r2SCAN meta-GGA gives GaAlB$_{2}$N$_{4}$ (Amm2) (+0.8% (001) biaxial strain) (remark: without LO-TO splitting) a maximum zone-center phonon frequency (no LO-TO splitting) of 942 cm^-1. r2SCAN meta-GGA gives Zn$_{3}$B$_{7}$O$_{13}$F (R3c) (remark: without LO-TO splitting) a maximum zone-center phonon frequency (no LO-TO splitting) of 1406 cm^-1. DFT (PBEsol) gives barium metavanadate (BaV$_{2}$O$_{6}$) (C2/m) (remark: without LO-TO splitting) a maximum zone-center phonon frequency (no LO-TO splitting) of 986 cm^-1. r²SCAN+rVV10 predicts that Cs$_{2}$Li$_{3}$I$_{5}$ (C2/m) (remark: without LO-TO splitting) has a maximum zone-center phonon frequency (no LO-TO splitting) of 312 cm^-1. DFT (PBEsol) predicts that zinc-blende beryllium monosulfide (-0.5% (111) biaxial strain) (remark: without LO-TO splitting) has a maximum zone-center phonon frequency (no LO-TO splitting) of 583 cm^-1. r2SCAN meta-GGA gives dialuminum triselenide (Al$_{2}$Se$_{3}$) (Cc) (remark: without LO-TO splitting) a maximum zone-center phonon frequency (no LO-TO splitting) of 425 cm^-1. r²SCAN+D3(BJ) gives LaSeBr (P4/nmm) (remark: without LO-TO splitting) a maximum zone-center phonon frequency (no LO-TO splitting) of 193 cm^-1. DFT (PBEsol) gives RbAgAu$_{2}$Se$_{2}$ (C2/m) (using the CsAgAu$_{2}$Se$_{2}$ cell parameters) (remark: without LO-TO splitting) a maximum zone-center phonon frequency (no LO-TO splitting) of 250 cm^-1. HISS predicts that Ba2SeH2 (I4/mmm) (+1% biaxial strain in the (100) plane) (remark: without LO-TO splitting) has a maximum zone-center phonon frequency (no LO-TO splitting) of 869 cm^-1. DFT (PBEsol) gives MgHgZn$_{2}$Se$_{4}$ (P3m1) (remark: without LO-TO splitting) a maximum zone-center phonon frequency (no LO-TO splitting) of 303 cm^-1. DFT (PBEsol) gives Zn4STe3 (P3m1) (remark: without LO-TO splitting) a maximum zone-center phonon frequency (no LO-TO splitting) of 304 cm^-1. MACE-MPA-0 (machine-learned potential) predicts that InB$_{3}$As$_{4}$ (Cm) (remark: without LO-TO splitting) has a maximum zone-center phonon frequency (no LO-TO splitting) of 437 cm^-1.